KMgBO3 (P213) | HSE06 | calculated smallest valence-to-conduction band separation at the same k-point 6.46 eV
molybdenum chromium boride (MoCr$_2$B$_4$) (Immm, No. 71) | r2SCAN | plasma frequency ω$_p$ 2.63 eV | root-mean-square Fermi velocity 2.64 ×10⁵ m/s | bulk resistivity × electron mean free path 20.2 ×10⁻¹⁶ Ω m² | plasma frequency along the direction where it is lowest 2.53 eV | maximum plasma frequency 2.78 eV | resistivity × MFP along the best axis 18.2 ×10⁻¹⁶ Ω m²
CdZnTeSe (Cc) | r2SCAN+rVV10 | average Bader volume of Cd 22.9 Å^3 | average Bader volume of Zn 15.8 Å^3 | average Bader volume of Te 40.6 Å^3 | average Bader volume of Se 32.8 Å^3
melt-quenched amorphous 81.3HfO$_2$–9.9Lu$_2$O$_3$–8.8TiO$_2$ (mol%) | r2SCAN+rVV10 (remark: a learned potential made the glass) | dens. 9.202 g/cc | elastic modulus 148.108 GPa | ⟨CN_cation⟩ 6.453 | bond length (mean) 2.129 angstrom | formation energy -3.715 eV/atom
Sr$_2$Pt$_4$GeSi$_3$ (P-4m2, No. 115) | r2SCAN | V$_{zz}$ at the Sr nucleus 2.20 ×10²¹ V/m² | η$_Q$(Sr) 0.20 | abs(C$_Q$) for Sr 16.3 MHz | highest zero-field quadrupole resonance frequency of the Sr nuclei 2.70 MHz | V$_{zz}$ at the Ge nucleus -8.57 ×10²¹ V/m² | η$_Q$(Ge) 0.00
Cs4Mg3H10 (Cmce), electrons | r2SCAN + SOC | Seebeck coefficient S at T = 600 K and doping concentration 1e+18 cm⁻³ -589 μV K⁻¹ | Seebeck coefficient S at T = 600 K and doping concentration 1e+19 cm⁻³ -392 μV K⁻¹ | Seebeck coefficient S at T = 600 K and doping concentration 1e+20 cm⁻³ -207 μV K⁻¹ | Seebeck coefficient S at T = 600 K and doping concentration 1e+21 cm⁻³ -74 μV K⁻¹
Pt2InSi2 (C2/m) | r2SCAN | second-order elastic constant C$_{11}$ 196 GPa | second-order elastic constant C$_{12}$ 103 GPa | second-order elastic constant C$_{13}$ 110 GPa | second-order elastic constant C$_{22}$ 307 GPa | second-order elastic constant C$_{23}$ 92.3 GPa | second-order elastic constant C$_{33}$ 243 GPa
magnesium chromium manganese boride (MgCrMn$_2$B$_4$) (Pmmm, No. 47) | OFR2 | ΔE$_f$ -0.33 eV/atom
AuZn11In (C2/m) | r2SCAN | unscreened plasma energy of the conduction electrons 6.75 eV | unscreened plasma energy (minimum over polarisation directions) 6.60 eV | lowest plasmon energy 11.62 eV | −Re(ε)/Im(ε) at a wavelength of 633 nm 1.4 | solar absorptance at zero transmittance 16 % | T$_{vis}$ of a 10 nm film 12 %
scandium niobium nitride (Sc$_3$NbN$_4$) (Cmmm, No. 65) | SevenNet-0 (machine-learned potential) (remark: without LO-TO splitting) | highest optical phonon frequency at Γ 564 cm-1
dibismuth tricarbonate (I2$_1$3, No. 199) | r2SCAN | Fröhlich polaron constant α of conduction electrons 8.01 | hole Fröhlich coupling constant 7.59 | average LO phonon energy 41 meV
K3Na8Fe(NO3)2(SO4)6·6H2O (R-3) | r2SCAN+U+rVV10 | E$_{exf}$ (unrelaxed layer) 72.2 meV/Å^2 | stacking period per layer in the parent crystal 8.24 angstrom | closest interlayer contact distance 1.75 angstrom
Mg2ZrO4 (C2/m) | r2SCAN | bulk modulus 140 GPa
PbTa4O11 (R32) | r2SCAN | ΔE$_f$ -2.92 eV/atom
K3Ag2SnCl9 (P-3m1) | r2SCAN+rVV10 | reflectivity at 450 nm 13 % | reflectivity at 550 nm 12 % | reflectivity at 633 nm 11 % | reflectivity at 650 nm 12 %
PdGeO$_4$ (C2/m, No. 12), chromium on the palladium site ($\mathrm{Cr_{Pd}}$) | r2SCAN+rVV10 with HSE06 band edges | double donor level (1+/2+) above E$_v$ 0.21 eV | double donor level (1+/2+) below E$_c$ 2.90 eV | donor level (0/1+) above E$_v$ 0.79 eV | donor level (0/1+) below E$_c$ 2.32 eV | acceptor level (1-/0) above E$_v$ 2.08 eV | acceptor level (1-/0) below E$_c$ 1.03 eV